- tetragonal Ni8HgCdZn5Al2 in No. 107: r²SCAN area-weighted mean surface energy from the Wulff construction 1.12 J/m^2, area fraction of the dominant facet family in the Wulff shape 48 %, flatness of the Wulff construction 2.1, elongation ratio of the Wulff shape 1, Wulff crystal sphericity 0.81, E_f of a 5 nm nanoparticle -0.154 eV/atom
- hexagonal Zr5Ge3 in No. 193: r²SCAN area-weighted mean surface energy from the Wulff construction 1.84 J/m^2, area fraction of the dominant facet family in the Wulff shape 38 %, flatness of the Wulff construction 1.11, elongation ratio of the Wulff shape 1, Wulff crystal sphericity 0.96, E_f of a 5 nm nanoparticle -0.588 eV/atom